DFT (r2SCAN) run on Pd7GaAs2 (I4/mmm), point defect Pd_i[0], 30-atom cell, from the pure elements (remark: doubtful: a reported test of magnetic order or of stability may not show what is said of it) finished: energy of formation = 0.27 eV
mBEEF run on Ta2RuPt (I4/mmm), point defect Pt_Ta[0], 32-atom cell, from the pure elements (remark: doubtful: it includes the strain energy of another functional's geometry) finished: energy of formation = -0.25 eV
DFT (PBEsol) run on CsSn2Br5 (Fmmm), point defect Vac_Sn[0], 32-atom cell, from the pure elements finished: energy of formation = 2.42 eV
MACE-MPA-0 (machine-learned potential) run on MgZnGa4O8 (R3m), neutral O interstitial, 28-atom cell, from the pure elements finished: energy of formation = 2.17 eV
r2SCAN+rVV10 run on TlAgHg2S4 (Pmn21), point defect Vac_Ag[0], Ag-rich finished: energy of formation = 1.20 eV
DFT (r2SCAN) run on Sm3DyHo4 (Pmn21), point defect Vac_Sm[0], site 2a at 0 0.13 0, Sm-rich finished: energy of formation = 2.01 eV
DFT (r2SCAN) run on ordered AlAs0.5Sb0.5 (Pmm2), point defect H_i[0], 48-atom cell, from the pure elements (remark: doubtful) finished: energy of formation = 1.40 eV
DFT (PBEsol) run on InGa6As6Sb (Cm), point defect Vac_Ga[0] (site 3 of 6), 42-atom cell, from the pure elements (remark: doubtful) finished: energy of formation = 3.15 eV
DFT (r2SCAN) run on SrAg2Si2 (I4/mmm), neutral Si vacancy, Si-rich finished: energy of formation = 1.43 eV
MS0 run on Pu2O2S (P-3m1), point defect Vac_Pu[0], 30-atom cell, from the pure elements (remark: doubtful: it includes the strain energy of another functional's geometry) finished: energy of formation = 3.94 eV
r2SCAN+rVV10 run on Ba2YGaS5 (P-1), neutral S vacancy, site 2i at -0.01 0.24 0.49, S-rich finished: energy of formation = 2.70 eV
r2SCAN+rVV10 run on 1T-Ta2CS2 (P-3m1), neutral S vacancy, S-rich finished: energy of formation = 2.63 eV
r2SCAN+D4 run on CsCuBr3 (I4/mmm), point defect Vac_Br[0] (site 2 of 2), 30-atom cell, from the pure elements (remark: doubtful: it includes the strain energy of another functional's geometry) finished: energy of formation = 0.94 eV
OFR2 run on Ta2V3Ni (R-3m), point defect Va_Ni[0], 24-atom cell, from the pure elements (remark: doubtful: it includes the strain energy of another functional's geometry) finished: energy of formation = 3.22 eV
MS-B86bl run on InGa3P2As2 (P3m1), point defect P_As[0] (next to 4 Ga), 32-atom cell, from the pure elements (remark: doubtful: it includes the strain energy of another functional's geometry) finished: energy of formation = -0.09 eV
DFT (PBEsol) run on IrPtCuAl (F-43m), point defect Vac_Pt[0], 32-atom cell, from the pure elements finished: energy of formation = 1.74 eV
r2SCAN+rVV10 run on In4GeSb2Te (I-42m), point defect Vac_Sb[0], Sb-rich finished: energy of formation = 2.57 eV
hybrid DFT (HSE06) run on YAuSi (P63mc), point defect Vac_Au[0], 24-atom cell, from the pure elements (remark: doubtful: it includes the strain energy of another functional's geometry) finished: energy of formation = 2.04 eV
hybrid DFT (HSE06) run on Ge3C2 (I-4m2), neutral Ge vacancy (site 4 of 4), 50-atom cell, Ge-rich (remark: doubtful: it includes the strain energy of another functional's geometry) finished: energy of formation = -4.67 eV
r2SCAN+U run on La2Ni2O5 (C2/c), point defect Vac_Ni[0], site 4a at 0 0 0, Ni-rich finished: energy of formation = 2.50 eV
DFT (r2SCAN) run on CaNiGe2 (Cmcm), neutral Ca vacancy, Ca-rich finished: energy of formation = 3.51 eV
DFT (r2SCAN) run on TiTaC2 (P4/mmm), neutral Ti vacancy, Ti-rich finished: energy of formation = 5.95 eV
r2SCAN+rVV10 run on K2HgTe (Fm-3m), point defect Vac_Te[0], Te-rich finished: energy of formation = 3.70 eV
DFT (PBEsol) run on Y2Sc4InN7 (Imm2), point defect In_Y[0] (site 2 of 2), 28-atom cell, from the pure elements finished: energy of formation = 3.88 eV
DFT-LDA run on BaCaGa (P4/nmm), point defect Ca_i[0], 24-atom cell, from the pure elements (remark: doubtful: it includes the strain energy of another functional's geometry) finished: energy of formation = -0.13 eV
DFT (r2SCAN) run on TeOF2 (P21), point defect Vac_F[0], site 2a at 0.28 0.38 0.58, F-rich finished: energy of formation = 3.97 eV
DFT (r2SCAN) run on Pb2CdS3 (P-3m1), point defect Cd_Pb[0], 24-atom cell, from the pure elements finished: energy of formation = 0.08 eV
DFT (r2SCAN) run on eta-Mn3N2 (I4/mmm), point defect Vac_Mn[0], site 2a at 0 0 0, Mn-rich finished: energy of formation = 1.67 eV
r2SCAN+rVV10 run on CuAu-ordered In0.5Ga0.5Sb, point defect Vac_Sb[0], Sb-rich finished: energy of formation = 2.66 eV
DFT (PBEsol) run on Mg2FeGa3 (P63/mmc), point defect H_i[0], 36-atom cell, from the pure elements finished: energy of formation = -0.11 eV
hybrid DFT (HSE06) run on Ta5W (Cmmm), point defect Vac_Ta[0] (next to 12 Ta and 2 W), 24-atom cell, Ta-rich (remark: doubtful: it includes the strain energy of another functional's geometry) finished: energy of formation = 3.72 eV
hybrid DFT (HSE06) run on Ga6AlAs4Sb3 (Cm), point defect Ga_As[0] (site 1 of 4), 42-atom cell, from the pure elements (remark: doubtful: it includes the strain energy of another functional's geometry) finished: energy of formation = 2.33 eV